[DFT-HSE06] AgMo2S6Ta [Cm, no. 8]: volume of the unit cell (20 atoms) = 398.0 Å³
[DFT-PBE] fcc ruthenium: unit cell volume (4 atoms) = 55.80 Å³
[DFT-r2SCAN] GeO6Y2Zn [C2, no. 5]: unit cell volume (160 atoms) = 1994 Å³
[DFT-r2SCAN] HgMgO2 [R-3m, no. 166]: volume of the unit cell (hexagonal axes) = 160.3 Å³, number of atoms in the cell = 12
[SevenNet-0 (machine-learned potential)] CaNbO3 [Pnma, no. 62]: unit cell volume = 253.2 Å³, number of atoms in the cell = 20
[Stillinger-Weber (force field)] Cd5Se2Te3 [R3m, no. 160]: cell volume (hexagonal axes, 30 atoms) = 941.0 Å³
[DFT-PBEsol] NiSiZn2 [P63/mmc, no. 194]: unit cell volume (Z = 2) = 103.9 Å³
[PET-OMat-S (machine-learned potential)] HfSi5C3Ge3 [P3m1]: cell volume = 181.5 Å³, number of atoms in the cell = 12, volume per atom = 15.13 Å³
[PET-OMat-S (machine-learned potential)] Sr3NiPtO6 [R-3c]: unit cell volume (hexagonal axes) = 917.8 Å³, number of formula units Z = 6
[DFT-r2SCAN] CeCuSn [P63/mmc, no. 194]: volume of the unit cell (Z = 2) = 146.6 Å³
[DFT (LDA)] CuZr [Pm-3m, no. 221]: volume of the conventional unit cell = 32.67 Å³, number of atoms in the cell = 2
[DFT (LDA)] O4SiSn [Cmmm, no. 65]: unit-cell volume = 116.5 Å³, number of formula units Z = 2